Computed values

formula  space group  functional  net moment per formula unit [μB]
CoPt3Sn4 intermetallic  Cmce, no. 64  r2SCAN  0.00
lead zirconium oxide (Pb2ZrO6)  P4_2/mnm, no. 136  r2SCAN  0.00
potassium tin germanide (KSn2Ge3)  R-3m, no. 166  r2SCAN  0.00
lithium molybdenum oxide (LiMoO2)  Fd-3m, no. 227  r2SCAN+U+rVV10  0.00